Calculated properties

[r²SCAN] Y2Cu2P3 [C2/m]: average QTAIM atomic volume of Y = 14.7 Å3, average QTAIM atomic volume of Cu = 13.2 Å3, average QTAIM atomic volume of P = 23.3 Å3
[r²SCAN] MgHf2Ti [P4/mmm, no. 123]: unscreened Drude plasma energy = 3.45 eV, minimum Drude plasma frequency over polarization directions = 2.83 eV, lowest plasmon frequency = 15.58 eV, −ε1/ε2 at 633 nm = 0.20, opaque-surface solar absorptance α_sol = 39 %, visible light transmittance of a 10 nm film = 19 %
[r²SCAN] Nb2V3Cr [R-3m, no. 166]: G-modulus = 66.4 GPa, Young's modulus E = 180 GPa, transverse contraction ratio = 0.36, mass density = 7.32 g/cc, bulk modulus −V(∂P/∂V) = 208 GPa, universal anisotropy factor AU = 0.11
[r²SCAN] Pd2ZnAl [P4/mmm, no. 123]: ρ × λ (worst axis) = 8.61 ×10⁻¹⁶ Ω m²
[r²SCAN] Zr4SnSbN2 [P-6m2, no. 187]: DOS at the Fermi level = 0.51 per eV per atom
[r2SCAN+rVV10] Rb2TlAlAs2 [Ibam, no. 72]: absolute value of the nuclear quadrupole coupling constant of arsenic = 21.3 MHz, highest-frequency As NQR line = 12.1 MHz
[r²SCAN] La4Ge2As [I-42d, no. 122]: 11 component of the elastic stiffness tensor in Voigt notation = 103 GPa, 12 component of the elastic stiffness tensor in Voigt notation = 35.2 GPa, 13 component of the elastic stiffness tensor in Voigt notation = 32.0 GPa, 33 component of the elastic stiffness tensor in Voigt notation = 99.5 GPa, 44 component of the elastic stiffness tensor in Voigt notation = 25.7 GPa, 66 component of the elastic stiffness tensor in Voigt notation = 25.0 GPa
[r²SCAN] YPd2B [P6222, no. 180], (11-20) face: workfunction = 3.74 eV